Computed values

Compound & Symmetry & Theory & Result \\
\hline
monoclinic C$_7$H$_7$MnN$_7$O & Cc, no. 9 & r²SCAN+rVV10 & electrons per atom (filled shells, Mn 3d) 5.2; band centre from the valence band top (filled shells, Mn 3d) -1.97 eV; electrons per atom (filled shells, C 2p) 2.5; band centre from the valence band top (filled shells, C 2p) -6.07 eV; electrons per atom (filled shells, O 2p) 4.6; band centre from the valence band top (filled shells, O 2p) -5.43 eV \\
orthorhombic AgCu$_7$ & Fmmm, no. 69 & DFT (r2SCAN) & electrons per atom (filled shells, Cu 3d) 9.8; band centre from the Fermi level (filled shells, Cu 3d) -2.90 eV; electrons per atom (filled shells, Ag 4d) 9.8; band centre from the Fermi level (filled shells, Ag 4d) -5.52 eV \\
tetragonal AuRhZr & I4mm, no. 107 & DFT (r2SCAN) & electrons per atom (filled shells, Zr 4d) 3.0; band centre from the Fermi level (filled shells, Zr 4d) -2.59 eV; electrons per atom (filled shells, Rh 4d) 8.4; band centre from the Fermi level (filled shells, Rh 4d) -2.13 eV; electrons per atom (filled shells, Au 5d) 9.6; band centre from the Fermi level (filled shells, Au 5d) -4.87 eV \\
tetragonal ZnAu$_4$Mg$_3$ & P4/mmm, no. 123 & DFT (r2SCAN) & electrons per atom (filled shells, Au 5d) 9.8; band centre from the Fermi level (filled shells, Au 5d) -5.09 eV; electrons per atom (filled shells, Zn 3d) 10; band centre from the Fermi level (filled shells, Zn 3d) -7.90 eV \\
monoclinic Ta$_5$ZrC$_5$ & C2/m, no. 12 & DFT (r2SCAN) & electrons per atom (filled shells, Zr 4d) 2.9; electrons per atom (filled shells, Ta 5d) 3.8; band centre from the Fermi level (filled shells, Ta 5d) -3.94 eV; electrons per atom (filled shells, C 2p) 3.3; band centre from the Fermi level (filled shells, C 2p) -4.56 eV \\
VNiRhGa & I-4m2 & DFT (r2SCAN) & electrons per atom (filled shells, Ga 4s) 1.2; band centre from the Fermi level (filled shells, Ga 4s) -7.88 eV; electrons per atom (filled shells, Ga 4p) 2.6; band centre from the Fermi level (filled shells, Ga 4p) -4.02 eV \\
tetragonal Cu$_2$CaS$_2$ & I4$_1$/amd, no. 141 & DFT (r2SCAN) & electrons per atom (filled shells, Cu 3d) 9.7; band centre from the valence band top (filled shells, Cu 3d) -1.61 eV; electrons per atom (filled shells, S 3p) 5.2; band centre from the valence band top (filled shells, S 3p) -3.28 eV \\
orthorhombic Ir$_2$RhV & Amm2, no. 38 & DFT (r2SCAN) & electrons per atom (filled shells, V 3d) 3.8; band centre from the Fermi level (filled shells, V 3d) -2.41 eV; electrons per atom (filled shells, Rh 4d) 8.2; band centre from the Fermi level (filled shells, Rh 4d) -3.40 eV; electrons per atom (filled shells, Ir 5d) 7.8; band centre from the Fermi level (filled shells, Ir 5d) -3.77 eV \\
C16H9F4IN4O & P-1 & r²SCAN+rVV10 & electrons per atom (filled shells, C 2p) 2.6; band centre from the valence band top (filled shells, C 2p) -5.61 eV; electrons per atom (filled shells, H 1s) 0.7; band centre from the valence band top (filled shells, H 1s) -6.50 eV; electrons per atom (filled shells, O 2p) 4.6; band centre from the valence band top (filled shells, O 2p) -4.84 eV \\
RuCd2H6 & Fm-3m & DFT (r2SCAN) & electrons per atom (filled shells, Ru 4d) 7.8; band centre from the valence band top (filled shells, Ru 4d) -1.50 eV; electrons per atom (filled shells, Cd 4d) 10; band centre from the valence band top (filled shells, Cd 4d) -7.49 eV; electrons per atom (filled shells, H 1s) 1.3; band centre from the valence band top (filled shells, H 1s) -3.32 eV \\
Sr2LaCu3O6 & P4/mmm & r²SCAN+U & electrons per atom (filled shells, O 2p) 5.1; band centre from the valence band top (filled shells, O 2p) -2.56 eV \\
orthorhombic Co$_4$YbBaO$_7$ & Pna2$_1$, no. 33 & r²SCAN+U & electrons per atom (filled shells, Co 3d) 7.1; band centre from the valence band top (filled shells, Co 3d) -3.15 eV; electrons per atom (filled shells, O 2p) 5.2; band centre from the valence band top (filled shells, O 2p) -3.25 eV \\
triclinic GaIn$_2$Cl$_3$ & P-1, no. 2 & r²SCAN+rVV10 & electrons per atom (filled shells, In 5s) 1.7; band centre from the valence band top (filled shells, In 5s) -3.30 eV; electrons per atom (filled shells, In 5p) 1.0; electrons per atom (filled shells, Ga 4s) 1.8; band centre from the valence band top (filled shells, Ga 4s) -4.05 eV; electrons per atom (filled shells, Ga 4p) 1.0 \\
monoclinic Sn$_5$La$_4$Ge$_2$ & P2/m, no. 10 & DFT (r2SCAN) & electrons per atom (filled shells, Sn 5p) 2.6; band centre from the Fermi level (filled shells, Sn 5p) -2.47 eV; electrons per atom (filled shells, Ge 4s) 1.4; band centre from the Fermi level (filled shells, Ge 4s) -8.70 eV; electrons per atom (filled shells, Ge 4p) 2.7; band centre from the Fermi level (filled shells, Ge 4p) -2.93 eV \\
ScNi6Ge6 & Immm & DFT (r2SCAN) & electrons per atom (filled shells, Ge 4p) 2.9; band centre from the Fermi level (filled shells, Ge 4p) -4.33 eV \\
hexagonal Ga$_5$Ba$_4$ & P6$_3$/mmc, no. 194 & DFT (r2SCAN) & electrons per atom (filled shells, Ba 5p) 5.9; band centre from the Fermi level (filled shells, Ba 5p) -14.37 eV; electrons per atom (filled shells, Ga 4s) 1.3; band centre from the Fermi level (filled shells, Ga 4s) -5.98 eV; electrons per atom (filled shells, Ga 4p) 2.6; band centre from the Fermi level (filled shells, Ga 4p) -2.49 eV \\